Calculated properties

Formula  Space group  measured  Method  Result
Ti6Ta3Au4C6 (titanium tantalum gold carbide)  R-3m, #166  -  r2SCAN meta-GGA  shear modulus 82 GPa; Young's modulus 216 GPa
KScZr2O2N2  R-3m  -  r2SCAN meta-GGA  shear modulus 98 GPa; Young's modulus 243 GPa
Na3Fe2S4  Pnma  density 2.71 g/cm³ (X-ray density, X-ray diffraction)  r2SCAN meta-GGA  shear modulus 16.9 GPa; Young's modulus 41.9 GPa; Poisson ratio 0.24; density 2.75 g/cm³; hydrostatic bulk modulus 26.5 GPa; universal anisotropy index 0.25
Y3PS2  Immm, #71  -  r2SCAN meta-GGA  shear modulus 59.8 GPa; Young's modulus 148 GPa; Poisson ratio 0.24; density 4.61 g/cm³; hydrostatic bulk modulus 94.5 GPa; universal anisotropy index 0.89
La4W3MoO14 (lanthanum tungsten molybdenum oxide)  C2/m, #12  -  r2SCAN+U  shear modulus 81 GPa; Young's modulus 213 GPa
Fe2Y2Si2C  C2/m, #12  -  r2SCAN meta-GGA  shear modulus 78.9 GPa; Young's modulus 190 GPa; Poisson ratio 0.21; density 5.41 g/cm³; hydrostatic bulk modulus 107 GPa; universal anisotropy index 0.42
Mn3Pd5Sn2 intermetallic  R-3m, #166  -  r2SCAN meta-GGA  shear modulus 29 GPa; Young's modulus 81 GPa
HgAg2GeS4  I-42m, #121  HgAg2GeS4 (orthorhombic): density 5.629 g/cm³ (calculated from X-ray cell)  r2SCAN meta-GGA  shear modulus 16.0 GPa; Young's modulus 44.1 GPa; Poisson ratio 0.38; density 5.53 g/cm³; hydrostatic bulk modulus 60.7 GPa; universal anisotropy index 0.81
La3Cu3Bi4  I-43d  -  r2SCAN+rVV10  shear modulus 47 GPa; Young's modulus 116 GPa
Ba4SrTe5 (barium strontium telluride)  R-3m, #166  -  r2SCAN+rVV10  shear modulus 19.3 GPa; Young's modulus 48.5 GPa; Poisson ratio 0.26; density 5.05 g/cm³; hydrostatic bulk modulus 33.1 GPa; universal anisotropy index 1.5
TbSnGe (terbium tin germanide)  Cmcm, #63  -  r2SCAN meta-GGA  shear modulus 45 GPa; Young's modulus 112 GPa
Sr-gehlenite (Al2Sr2SiO7)  Cmm2, #35  -  r2SCAN meta-GGA  shear modulus 55 GPa; Young's modulus 140 GPa
Bi2SnS4  R-3m  -  r2SCAN+rVV10  shear modulus 23 GPa; Young's modulus 58 GPa
Sc2TiGa9  P4/mmm  -  r2SCAN meta-GGA  shear modulus 35.1 GPa; Young's modulus 93.0 GPa; Poisson ratio 0.33; density 6.46 g/cm³; hydrostatic bulk modulus 88.7 GPa; universal anisotropy index 0.36
Sc2Mn3Ru intermetallic  C2/m, #12  -  r2SCAN meta-GGA  shear modulus 53.3 GPa; Young's modulus 135 GPa; Poisson ratio 0.27; density 6.03 g/cm³; hydrostatic bulk modulus 95.3 GPa; universal anisotropy index 0.48
C10H14N4O4S  Fdd2  -  r2SCAN+rVV10  shear modulus 8.3 GPa; Young's modulus 21.8 GPa; Poisson ratio 0.31; density 1.53 g/cm³; hydrostatic bulk modulus 19.0 GPa; universal anisotropy index 0.37
ScSrSi4N7  P63mc, #186  -  r2SCAN meta-GGA  shear modulus 132 GPa; Young's modulus 324 GPa; Poisson ratio 0.23; density 3.94 g/cm³; hydrostatic bulk modulus 197 GPa; universal anisotropy index 0.04
VOs intermetallic  Pm-3m, #221  -  r2SCAN meta-GGA  shear modulus 142 GPa; Young's modulus 367 GPa; Poisson ratio 0.29; density 14.7 g/cm³; hydrostatic bulk modulus 296 GPa; universal anisotropy index 0.05
PdCu6Au intermetallic  P-6m2, #187  -  r2SCAN meta-GGA  shear modulus 49.3 GPa; Young's modulus 135 GPa; Poisson ratio 0.36; density 11.2 g/cm³; hydrostatic bulk modulus 164 GPa; universal anisotropy index 0.38
Pb4P6N12S  I-43m  -  r2SCAN meta-GGA  shear modulus 63.5 GPa; Young's modulus 168 GPa; Poisson ratio 0.32; density 5.78 g/cm³; hydrostatic bulk modulus 155 GPa; universal anisotropy index 0.26
HfTa5Nb6 intermetallic  Immm, #71  -  r2SCAN meta-GGA  shear modulus 43.5 GPa; Young's modulus 120 GPa; Poisson ratio 0.39; density 12.4 g/cm³; hydrostatic bulk modulus 176 GPa; universal anisotropy index 0.09
Cs3CO3F  R-3c, #167  -  r2SCAN+rVV10  shear modulus 10 GPa; Young's modulus 26 GPa
Sc2NiAg intermetallic  P4/mmm, #123  -  r2SCAN meta-GGA  shear modulus 35 GPa; Young's modulus 94 GPa
LaMg2Cu2 intermetallic  C2/m, #12  -  r2SCAN meta-GGA  shear modulus 23.5 GPa; Young's modulus 61.8 GPa; Poisson ratio 0.32; density 4.80 g/cm³; hydrostatic bulk modulus 55.8 GPa; universal anisotropy index 1.2
ZnFe3P4O14  P21/c, #14  -  r2SCAN+U  shear modulus 41.1 GPa; Young's modulus 110 GPa; Poisson ratio 0.33; density 4.05 g/cm³; hydrostatic bulk modulus 106 GPa; universal anisotropy index 1.1
Ti6In2O (titanium indium oxide)  C2/m, #12  -  r2SCAN meta-GGA  shear modulus 58 GPa; Young's modulus 149 GPa
Ac3Au3Sb4 (actinium gold antimonide)  I-43d, #220  -  r2SCAN meta-GGA  shear modulus 35 GPa; Young's modulus 91 GPa
Bi2FeGaO6 (bismuth iron gallium oxide)  P1, #1  -  r2SCAN+U  shear modulus 46.0 GPa; Young's modulus 116 GPa; Poisson ratio 0.26; density 7.95 g/cm³; hydrostatic bulk modulus 74.8 GPa; universal anisotropy index 1.4
BaAu3Ga  P4/nmm  -  r2SCAN meta-GGA  shear modulus 22.7 GPa; Young's modulus 61.6 GPa; Poisson ratio 0.36; density 11.2 g/cm³; hydrostatic bulk modulus 70.1 GPa; universal anisotropy index 1.2
Nb2Ti4C3S3  C2/c, #15  -  r2SCAN meta-GGA  shear modulus 135 GPa; Young's modulus 328 GPa; Poisson ratio 0.22; density 5.46 g/cm³; hydrostatic bulk modulus 193 GPa; universal anisotropy index 0.05
Ga4P3N  Amm2, #38  -  r2SCAN+rVV10  shear modulus 61 GPa; Young's modulus 152 GPa
CaPo  Fm-3m  -  r2SCAN+rVV10  shear modulus 24 GPa; Young's modulus 59 GPa